First-principles data

tetragonal Cl2Cs (space group I4/mmm), -1.5% uniaxial strain along [100], other dimensions held / DFT-PBEsol / ε(0) 9.3
triclinic F4H6O (space group P-1) / r2SCAN+rVV10 / average Bader volume of O 16.2 Å^3 / average Bader volume of H 1.0 Å^3 / average Bader volume of F 16.1 Å^3
film of Ir (111) on ZrO2-ended BaZrO3 (001) / r2SCAN+rVV10 / film–substrate separation 2.26 Å
trigonal HfN3TiV (space group P3m1) / PET-OMat-S (machine-learned potential) / incompressibility 238 GPa
orthorhombic BiGaTe3 (space group Cmc2_1) / r2SCAN+D3(BJ) / lowest optical phonon frequency at Γ (imaginary shown as negative) 15.53 cm-1
HgCdO2 (space group R-3m), holes / r2SCAN+SOC (remark: The undoped crystal's own electrons and holes change the coefficient by 10 μV/K or more up to 10¹⁹ per cm³ at 900 K, and the second set's often at heavier doping and lower temperature too. Those values hang on the gap, and on giving electrons and holes the same relaxation time. r2SCAN usually makes a gap too narrow. HSE06 gives these bands a gap of 1.96 eV) / S (900 K, doping 1e+18 cm⁻³) 277 μV K⁻¹ / S (900 K, doping 1e+19 cm⁻³) 630 μV K⁻¹ / S (900 K, doping 1e+20 cm⁻³) 444 μV K⁻¹ / S (900 K, doping 1e+21 cm⁻³) 247 μV K⁻¹
a-Ge0.2Te0.3Se0.25S0.25 / r2SCAN+rVV10 (remark: a learned potential made the glass) / specific mass 4.20 g cm⁻³
monoclinic Cl6LiRb2Ti (space group C2/m) / r2SCAN+U+rVV10 / average electron effective mass 9.00 m₀
tetragonal MgPd6Sr (space group P4/mmm) / DFT-PBEsol / mean atomic volume 16.4 Å^3/atom
tetragonal Cu2MgSbSe4 (space group I-42m) / r2SCAN+rVV10 / CIELAB lightness L* 63 / CIELAB red-green coordinate a* -1 / b* value 0.00 / C* value in CIELAB color space 1
orthorhombic O7Si2SrTi (space group Cmcm) / DFT-HSE06 / calculated energy gap 5.75 eV
cubic CdRhTb4 (space group F-43m) / DFT-r2SCAN / wavelength of the dip in R(λ) 610 nm / R_min at the reflectivity dip 50 %